trigonal thallium pyrovanadate in P-3m1 by r2SCAN → high-frequency dielectric constant 5.00, ionic permittivity 19.6, refraction index 2.24, optical birefringence 0.155, reflectance R (hν < Eg) 0.146, electronic contribution to the polarizability 32.4 Å³ per formula unit
monoclinic ordered Mg0.25Cd0.5Hg0.25Te in Pm, at 2 GPa by PET-OMat-S (machine-learned potential) → min. optical phonon freq. at Γ (imag. as negative) 13.36 1/cm
SnGeSeTe in R3m, (010) surface, 4.2 Å film by r2SCAN → theoretical smallest direct gap 1.109 eV
trigonal LiMnTiF6 in P321 by r2SCAN+U and HSE06 → centre of the most intense infrared absorption band 445 1/cm, intensity of the strongest infrared line 654 km/mol, total infrared absorption intensity 3128 km/mol, ωLO,max 629 1/cm
cubic LaCo4P12 in Im-3 by r2SCAN → per-atom electron population of the occupied La(5d) states 2.3, occupied La 5d band center relative to the Fermi level -5.82 eV, per-atom electron population of the occupied La(4f) states 0.4, occupied La 4f band center relative to the Fermi level -2.81 eV, per-atom electron population of the occupied Co(3d) states 7.9, occupied Co 3d band center relative to the Fermi level -3.07 eV
hexagonal YMg2Ga6 in P6/mmm by r2SCAN → ε2^inter(0.5 eV) 65, ε2^inter(0.75 eV) 45, ε2^inter(1 eV) 48, ε2^inter(1.25 eV) 35, ε2^inter(1.5 eV) 37, ε2^inter(2 eV) 29
hexagonal CeNi2Al3 in P6/mmm by PBE0 → magnetic moment 0.16 μ_B/atom
Mg8InGa5 in I-4 by r2SCAN → reflectance at 450 nm 82 %, reflectance at 550 nm 83 %, reflectance at 633 nm 83 %, reflectance at 650 nm 83 %
Hf3Co6P5 in Pmmn by r2SCAN → Co–P nearest-neighbor distance 2.17 Å, Hf–P nearest-neighbor distance 2.70 Å
MnTi2S4 in C2/m by r2SCAN → Ti–S nearest-neighbor distance 2.42 Å, Mn–S nearest-neighbor distance 2.49 Å
monoclinic Rb2CdZn2S4 in C2/m, neutral cadmium-on-zinc antisite, 36-atom cell by r2SCAN → theoretical width of the largest electronic gap close to EF 2.413 eV, theoretical energy gap between occupied and unoccupied states 2.413 eV
tetragonal YScCuAg in P4mm by PBEsol → orientation-averaged ρλ product 13.48 10⁻¹⁶ Ω m², basal-plane ρλ 11.46 10⁻¹⁶ Ω m², out-of-plane (c-axis) ρλ product 20.85 10⁻¹⁶ Ω m², Poisson's ratio νH in the Hill approximation 0.305, polycrystalline P-wave velocity 4.573 km s⁻¹, polycrystalline shear wave velocity 2.421 km s⁻¹
trigonal KNaSO4 in P3m1, free carriers (electrons) by HSE06 with spin–orbit coupling → thermoelectric power at 300 K and a carrier density of 1e+18 cm⁻³ -417 μV/K, thermoelectric power at 300 K and a carrier density of 1e+19 cm⁻³ -225 μV/K, thermoelectric power at 300 K and a carrier density of 1e+20 cm⁻³ -75 μV/K
hexagonal Mg2SbN in P63/mmc by r2SCAN (remark: without LO-TO splitting) → highest phonon wavenumber at q = 0 (without LO–TO splitting) 506 1/cm
cubic Hf3Al2N (210) surface in P4132 by r2SCAN → γ_surf 2.10 J m⁻²
Tl4PoCl2 in I-42d by r2SCAN+rVV10 → DOS-weighted average of E − E_VBM over occupied Cl 3p states -3.23 eV
tetragonal CaRhBN in P4/nmm by r2SCAN → reflectance at 450 nm 50 %, reflectance at 550 nm 49 %, reflectance at 633 nm 56 %, reflectance at 650 nm 58 %
BaCe2FeS5 in I4/mcm by r2SCAN → E_form -2.04 eV atom⁻¹
tetragonal BaGe2P2 in P42mc by r2SCAN with spin–orbit coupling (remark: The undoped crystal's own electrons and holes change the coefficient by 10 μV/K or more up to 10¹⁸ per cm³ at 900 K, and the second set's often at heavier doping and lower temperature too. Those values hang on the gap, and on giving electrons and holes the same relaxation time. r2SCAN usually makes a gap too narrow. HSE06 gives these bands a gap of 1.25 eV) → 600 K thermoelectric power (TEP) without doping -74 μV/K, 900 K thermoelectric power (TEP) without doping -93 μV/K
La2PdCuGe2 in P-6m2, +2.4% uniaxial strain along [1-100] by HSE06 (remark: without LO-TO splitting) → highest phonon wavenumber at q = 0 (without LO–TO splitting) 213 1/cm
monoclinic Ag(C4H4N2)(NO2) in C2/c, free carriers (electrons) by r2SCAN with spin–orbit coupling → peak τ-scaled power factor σS²/τ at 300 K under the constraint abs(S) ≥ 100 μV K⁻¹ 4.8 ×10¹⁰ W/(m K² s)
hexagonal Co6NiRh in P-6m2 by r2SCAN → unscreened plasma energy of the conduction electrons 5.52 eV, minimum unscreened plasma energy over polarizations 5.39 eV, quasi-static Q_LSPR (−ε1/ε2) at 633 nm 0.26, fraction of incident sunlight absorbed by an opaque specimen 31 %, visible light transmission (VLT) through a 10 nm film 11 %, width of the photon-energy range with hyperbolic dispersion 0.00 eV
cubic manganese(II) telluride in F-43m by r2SCAN+rVV10 → effective mass of electrons 1.30 m₀
hexagonal ScSeF in P63/mmc by r2SCAN → min. optical phonon freq. at Γ (imag. as negative) 94.81 1/cm, isotropic average of the lattice thermal conductivity tensor at 300 K 2.007 W/(m·K), κL perpendicular to c at 300 K 1.863 W/(m·K), c-axis lattice thermal conductivity at 300 K 2.296 W/(m·K), Tr(κL)/3 at 300 K with zero isotopic mass variance 2.018 W/(m·K)